First-principles data

When cubic GaAs(100) on top of tetragonal MgF2(100) is calculated with r2SCAN+rVV10 with HSE06 band edges, the valence offset (film less substrate) is 6.77 eV and the conduction offset (film less substrate) is -1.55 eV.